Computed values

At the DFT-r2SCAN level, monoclinic KTaS5 (P2_1/c, no. 14) shows an electrons per atom (filled shells, K 3p) of 6.0, a band centre from the valence band top (filled shells, K 3p) of -13.34 eV, an electrons per atom (filled shells, Ta 5d) of 3.7, an electrons per atom (filled shells, S 3p) of 4.4 and a band centre from the valence band top (filled shells, S 3p) of -2.99 eV.
At the DFT-r2SCAN level, hexagonal Dy12Mn5C15 (P-62m, no. 189) shows an electrons per atom (filled shells, Dy 5d) of 2.0, an electrons per atom (filled shells, Mn 3d) of 5.7, a band centre from the Fermi level (filled shells, Mn 3d) of -2.63 eV, an electrons per atom (filled shells, C 2p) of 3.2 and a band centre from the Fermi level (filled shells, C 2p) of -3.57 eV.
At the DFT-r2SCAN level, hexagonal Y3FeGa3Sn2 (P-62m, no. 189) shows an electrons per atom (filled shells, Ga 4p) of 2.2, a band centre from the Fermi level (filled shells, Ga 4p) of -3.20 eV, an electrons per atom (filled shells, Sn 5s) of 1.3, a band centre from the Fermi level (filled shells, Sn 5s) of -7.75 eV, an electrons per atom (filled shells, Sn 5p) of 2.9 and a band centre from the Fermi level (filled shells, Sn 5p) of -2.51 eV.
At the DFT-r2SCAN level, orthorhombic LaAu4Ge2 (Cmmm, no. 65) shows an electrons per atom (filled shells, La 5d) of 2.1, a band centre from the Fermi level (filled shells, La 5d) of -2.93 eV, an electrons per atom (filled shells, La 4f) of 0.2, a band centre from the Fermi level (filled shells, La 4f) of -2.22 eV, an electrons per atom (filled shells, Au 5d) of 9.7 and a band centre from the Fermi level (filled shells, Au 5d) of -4.83 eV.
According to DFT-r2SCAN, WMnNi6 (P4/mmm) has an electrons per atom (filled shells, W 5d) of 5.1, a band centre from the Fermi level (filled shells, W 5d) of -4.13 eV, an electrons per atom (filled shells, Mn 3d) of 5.6, a band centre from the Fermi level (filled shells, Mn 3d) of -3.02 eV, an electrons per atom (filled shells, Ni 3d) of 8.8 and a band centre from the Fermi level (filled shells, Ni 3d) of -2.45 eV.
At the r2SCAN+U level, orthorhombic ZnV2O(PO4)2 (Pnma, no. 62) shows an electrons per atom (filled shells, Zn 3d) of 10, a band centre from the valence band top (filled shells, Zn 3d) of -6.76 eV, an electrons per atom (filled shells, V 3d) of 3.1, a band centre from the valence band top (filled shells, V 3d) of -2.37 eV, an electrons per atom (filled shells, P 3p) of 1.0 and a band centre from the valence band top (filled shells, P 3p) of -7.25 eV.
At the DFT-r2SCAN level, monoclinic Ba2MgIn3 (Cm, no. 8) shows an electrons per atom (filled shells, Ba 5p) of 6.0, a band centre from the Fermi level (filled shells, Ba 5p) of -13.94 eV, an electrons per atom (filled shells, In 5s) of 1.4, a band centre from the Fermi level (filled shells, In 5s) of -5.24 eV, an electrons per atom (filled shells, In 5p) of 2.8 and a band centre from the Fermi level (filled shells, In 5p) of -1.61 eV.
At the r2SCAN+U level, hodgkinsonite (Zn2MnSiO4(OH)2) shows an electrons per atom (filled shells, Si 3p) of 0.9, a band centre from the valence band top (filled shells, Si 3p) of -6.20 eV, an electrons per atom (filled shells, O 2p) of 5.2 and a band centre from the valence band top (filled shells, O 2p) of -4.66 eV.